First-principles data

[r2SCAN] U2ReSi3 (P63/mmc, no. 194): uranium site moment = 1.17 Bohr magnetons, rhenium site moment = -0.11 Bohr magnetons
[PBEsol+DMFT] ordered Ta0.5Nb0.5N (Pmc21, no. 26): max. long-lived d moment (PM state) = 0.033 Bohr magnetons, largest unscreened (instantaneous) d-shell local moment = 1.584 Bohr magnetons, quasiparticle mass enhancement = 1.049
[WC] InAl2PBi2 (P3m1, no. 156), keeping the InAl2PSb2 lattice: near-Fermi-level density of states (DOS, window half-width ≈ 0.2 eV) = 0.151 states/eV per atom
[r2SCAN] Ni3Pd5 (Cmmm, no. 65): saturation magnetisation μ_0M_s = 0.48 T
[r2SCAN] SrCa2LaIr (P4/mmm, no. 123) (remark: metallic, and in good metals electrons carry most of the heat): bulk-to-shear modulus ratio = 1.83, v_l = 3.69 km/s, v_t = 2.07 km/s, average elastic wave velocity v_m = 2.30 km/s, Debye characteristic temperature = 206 K, minimum phonon thermal conductivity = 0.39 W/(m·K)
[r2SCAN+rVV10] Cd2SbAt (I-42d, no. 122): V_zz(At) = -1.29 ×10²¹ V/m², asymmetry parameter of the electric field gradient at At = 0.00
[r2SCAN + SOC] ordered GeSe0.75S0.25 (P-1, no. 2) (remark: The undoped crystal's own electrons and holes change the coefficient by 10 μV/K or more up to 10¹⁸ per cm³ at 900 K, and the second set's often at heavier doping and lower temperature too. Those values hang on the gap, and on giving electrons and holes the same relaxation time. r2SCAN usually makes a gap too narrow. HSE06 gives these bands a gap of 1.43 eV): intrinsic conductivity per unit relaxation time (σ/τ) at T = 600 K = 0.00019 ×10¹⁸ per Ω m s, intrinsic conductivity per unit relaxation time (σ/τ) at T = 900 K = 0.014 ×10¹⁸ per Ω m s
[r2SCAN] Mn2MoAl (Fm-3m, no. 225): shear elastic modulus = 70.1 GPa, Young's modulus (Y) = 179 GPa, Poisson coefficient = 0.27, theoretical density = 6.68 g/cm³, incompressibility K = 132 GPa, elastic anisotropy index Aᵁ = 2.2
[r2SCAN] Ca2LaSn (P4/mmm, no. 123): σ_abs/V for a small spherical nanoparticle in water at λ = 400–700 nm = 20 μm²/μm³, σ_abs/V for a small spherical nanoparticle in water at λ = 700–1350 nm = 7.0 μm²/μm³
[r2SCAN with HSE06 band edges] IrSbS (Pbca), Ir vacancy: unpaired electron number in the q = 0 state = 1, unpaired electron number in the q = -1 state = 0.00, unpaired electron number in the q = -2 state = 1, unpaired electron number in the q = -3 state = 0.00
[r2SCAN+rVV10] Ca8NiCu2 (C2/m, no. 12): σ_abs/V for a small spherical nanoparticle in water at λ = 400–700 nm = 56 μm²/μm³, σ_abs/V for a small spherical nanoparticle in water at λ = 700–1350 nm = 5.6 μm²/μm³
[r2SCAN with HSE06 band edges] NbRuSb half-Heusler, Sn atom occupying a Sb lattice site (Sn_Sb), at the allowed chemical potentials that minimize its formation energy: formation energy for E_F in the middle of the band gap = 0.20 eV
[r2SCAN shifted to the HSE06 gap] Sr7Y6F31 (R3, no. 146): long-wavelength index of refraction = 1.64, ε_inf = 2.68, refractive index at 589 nm = 1.78, optical anisotropy Δn in the long-wavelength limit = 0.080
[r2SCAN] V6Mo5Al (Immm, no. 71): nearest-neighbour V–Mo distance = 2.60 Å, nearest-neighbour V–Al distance = 2.68 Å
[r2SCAN] rock-salt VN, neutral N-site vacancy (v_N), N-rich: energy of formation = 1.93 eV
[r2SCAN] orthorhombic perovskite LaGaO3: highest polar LO phonon frequency = 656 cm-1